Calculated properties

HgTi2Te4 (space group Fd-3m) (double counting: fixed, bands: pbesol, kelvin: 600) was studied in PBEsol+DMFT at 600 K with a fixed double counting, where its magnetic ions' share of the states at the poorer edge of the gap by DMFT, taken as 0 if there is no gap or a wide band sets it equals 0.00 %.
ZnNiVO4 (space group C2221) was studied in r2SCAN+U, where its elastic constant (C44) equals 83.1 GPa, its elastic constant (C55) equals 88.0 GPa and its elastic constant (C66) equals 83.4 GPa.
LaY2Bi3 (space group P-3m1) was studied in r2SCAN+rVV10, where its resistivity times mean free path along worst axis equals 93.5 ×10⁻¹⁶ Ω m².
Mg2ScCr3Se8 (space group R-3m) (evaluated at temperature T = 300 K) was studied in r²SCAN, where its median free path (heat carriers) equals 140 nm, its median speed (heat carriers) equals 2.4 km/s and its median lifetime (heat carriers) equals 45 ps.
Cu2Au7 (space group P-31m) was studied in EAM (force field), where its volume equals 15.9 Å³ per atom.
Within r2SCAN with spin–orbit coupling, Rb3In(IO3)6 (space group P-1) is found to have a valence spin splitting of 0.00 meV, a valence spin splitting coefficient α of 0.00 eV Å, a conduction spin splitting of 0.00 meV and a conduction spin splitting coefficient α of 0.00 eV Å.
Within r²SCAN, LaInO (space group P4/nmm) is found to have a magnetic moment of 0.00 μB per atom.
α-neodymium(III) sulfide was studied in r²SCAN (remark: 4f levels left out), where its calculated band gap equals 1.09 eV. When Nd2S3 (phase not stated) is measured, the band gap is 2.7 eV.
Within r²SCAN, Er2CuGe4O12 (space group P-1) is found to have a shear modulus of 45.8 GPa, a Young's modulus of 120 GPa, a Poisson ratio of 0.31, a density of 5.93 g/cm³, a hydrostatic bulk modulus of 93.4 GPa and a universal anisotropy index of 1.0.
Within WC, Os4Ga (space group I4/m) is found to have a density of states within about 0.4 eV of the Fermi level of 0.956 states/eV per atom.
Within r2SCAN with HSE06 band edges, interstitial C in beta-Ga2O3 (space group C2/m) (remark: further charges may be stable) is found to have an emission width at 300 K (hole capture at charge 0) of 0.77 eV.
Ga2Al2Sn (space group P4/mbm) was studied in r²SCAN, where its nearest neighbours (Ga–Al) equals 2.75 Å and its nearest neighbours (Sn–Sn) equals 3.03 Å.